Computed values

tetragonal TlInSe2 (I4/mcm) was studied in r2SCAN+rVV10, where its wavenumber of the softest optical phonon equals 21 cm^-1 and its maximum phonon frequency ω_max at Γ (with NAC) equals 235 cm^-1.

ZrTaO₃(BO₃) (R3) was studied in r2SCAN+rVV10, where its wavenumber of the softest optical phonon equals 131 cm^-1, its maximum phonon frequency ω_max at Γ (with NAC) equals 1280 cm^-1, its total bandwidth of hyperbolic dispersion equals 389 cm^-1 and its ω_min of the polar optical modes equals 131 cm^-1.

Mo₃O₉·H₂O (Cm) was studied in r2SCAN+rVV10, where its wavenumber of the softest optical phonon equals -47 cm^-1 and its maximum phonon frequency ω_max at Γ (with NAC) equals 3739 cm^-1.

Rb₂NiP₂ (Cmcm) was studied in r2SCAN+rVV10, where its wavenumber of the softest optical phonon equals 59 cm^-1 and its maximum phonon frequency ω_max at Γ (with NAC) equals 504 cm^-1.

Within DFT-r2SCAN, LiSc2NiC4 (Immm) is found to have a wavenumber of the softest optical phonon of 207 cm^-1, a highest Γ-point phonon frequency without LO–TO splitting of 1370 cm^-1 and an RMS phonon frequency of 524 cm^-1.

Within r2SCAN+rVV10, WO₂F₂ (Fmm2) is found to have a wavenumber of the softest optical phonon of 189 cm^-1, a maximum phonon frequency ω_max at Γ (with NAC) of 998 cm^-1 and a total bandwidth of hyperbolic dispersion of 495 cm^-1.

Within r2SCAN+rVV10, Zr₂N₂Se (P6₃/mmc) is found to have a wavenumber of the softest optical phonon of 73 cm^-1, a maximum phonon frequency ω_max at Γ (with NAC) of 664 cm^-1 and a total bandwidth of hyperbolic dispersion of 124 cm^-1.

PdP₄S₅ (Pbca) was studied in r2SCAN+rVV10, where its wavenumber of the softest optical phonon equals 30 cm^-1 and its maximum phonon frequency ω_max at Γ (with NAC) equals 497 cm^-1.

TaH (P4₂/mmc) was studied in DFT-r2SCAN, where its wavenumber of the softest optical phonon equals 138 cm^-1, its highest Γ-point phonon frequency without LO–TO splitting equals 1693 cm^-1 and its hydrogen vibration frequency with the remaining atoms frozen equals 1398 cm^-1.

Within r2SCAN+rVV10, KMg4As3 (P4/mmm) is found to have a wavenumber of the softest optical phonon of 47 cm^-1, a maximum phonon frequency ω_max at Γ (with NAC) of 333 cm^-1 and a frequency of K vibrating in phase with its periodic images of 74 cm^-1.

Within r2SCAN+rVV10, HfBr₂Cl₂ (P2/c) is found to have a wavenumber of the softest optical phonon of 36 cm^-1, a maximum phonon frequency ω_max at Γ (with NAC) of 308 cm^-1, a total bandwidth of hyperbolic dispersion of 101 cm^-1 and an ω_min of the polar optical modes of 50 cm^-1.

Within r2SCAN+rVV10, KSn₃SbTe₅ (R3m) is found to have a wavenumber of the softest optical phonon of 31 cm^-1 and a maximum phonon frequency ω_max at Γ (with NAC) of 162 cm^-1.

Within r2SCAN+rVV10, K3AsSe3 (P213) is found to have a wavenumber of the softest optical phonon of 37 cm^-1, a maximum phonon frequency ω_max at Γ (with NAC) of 253 cm^-1 and a frequency of K vibrating in phase with its periodic images of 117 cm^-1.

CsHfIO₆ (P2/c) was studied in r2SCAN+rVV10, where its wavenumber of the softest optical phonon equals 34 cm^-1 and its maximum phonon frequency ω_max at Γ (with NAC) equals 897 cm^-1.

La₂Pt₃Ge₅ (Ibam) was studied in DFT-r2SCAN, where its wavenumber of the softest optical phonon equals 30 cm^-1, its highest Γ-point phonon frequency without LO–TO splitting equals 237 cm^-1 and its frequency of La vibrating in phase with its periodic images equals 109 cm^-1.

Within r2SCAN+rVV10, TlVO3 (Cm) is found to have a wavenumber of the softest optical phonon of 85 cm^-1 and a maximum phonon frequency ω_max at Γ (with NAC) of 983 cm^-1.

Within r2SCAN+rVV10, TaO₂F (P4/mmm) is found to have a wavenumber of the softest optical phonon of -166 cm^-1 and a maximum phonon frequency ω_max at Γ (with NAC) of 945 cm^-1.

Within r2SCAN+rVV10, BeBrCl (Cmc21) is found to have a wavenumber of the softest optical phonon of 75 cm^-1, a maximum phonon frequency ω_max at Γ (with NAC) of 671 cm^-1, a total bandwidth of hyperbolic dispersion of 251 cm^-1 and an ω_min of the polar optical modes of 384 cm^-1.

Within r2SCAN+rVV10, tetragonal CsSnBr₃ is found to have a wavenumber of the softest optical phonon of 15 cm^-1, a maximum phonon frequency ω_max at Γ (with NAC) of 162 cm^-1 and a frequency of Cs vibrating in phase with its periodic images of 41 cm^-1.

Within r2SCAN+rVV10, ZrCl4 (I41/amd) is found to have a wavenumber of the softest optical phonon of 38 cm^-1 and a maximum phonon frequency ω_max at Γ (with NAC) of 359 cm^-1.

Within r2SCAN+D4, BiTeCl (P6₃mc) is found to have a wavenumber of the softest optical phonon of 18 cm^-1, a maximum phonon frequency ω_max at Γ (with NAC) of 194 cm^-1, a total bandwidth of hyperbolic dispersion of 92 cm^-1 and an ω_min of the polar optical modes of 89 cm^-1.

PbY₂Br₄Cl₄ (C2/m) was studied in r2SCAN+rVV10, where its wavenumber of the softest optical phonon equals 26 cm^-1, its maximum phonon frequency ω_max at Γ (with NAC) equals 285 cm^-1, its total bandwidth of hyperbolic dispersion equals 138 cm^-1 and its ω_min of the polar optical modes equals 63 cm^-1.

KNa₂AgBr₄ (I-4m2) was studied in r2SCAN+rVV10, where its wavenumber of the softest optical phonon equals 26 cm^-1, its maximum phonon frequency ω_max at Γ (with NAC) equals 225 cm^-1 and its frequency of Ag vibrating in phase with its periodic images equals 50 cm^-1.

Within r2SCAN+rVV10, HfCl₄ (P2/c) is found to have a wavenumber of the softest optical phonon of 43 cm^-1 and a maximum phonon frequency ω_max at Γ (with NAC) of 399 cm^-1.

Within r2SCAN+rVV10, BiSbTe3 (R3m) is found to have a wavenumber of the softest optical phonon of 42 cm^-1 and a maximum phonon frequency ω_max at Γ (with NAC) of 166 cm^-1.

UNbVO₈ (P-1) was studied in r2SCAN+rVV10, where its wavenumber of the softest optical phonon equals -22 cm^-1 and its maximum phonon frequency ω_max at Γ (with NAC) equals 1019 cm^-1.

LiTlBeCl₆ (P1) was studied in r2SCAN+rVV10, where its wavenumber of the softest optical phonon equals 54 cm^-1, its maximum phonon frequency ω_max at Γ (with NAC) equals 562 cm^-1, its total bandwidth of hyperbolic dispersion equals 278 cm^-1 and its ω_min of the polar optical modes equals 54 cm^-1.